Task: estimate the HSE06 result for CsRbAu$_2$O$_4$ (Amm2).
Answer: frequency of the lowest Γ-point optical mode (negative values denote imaginary frequencies) 46.38 1/cm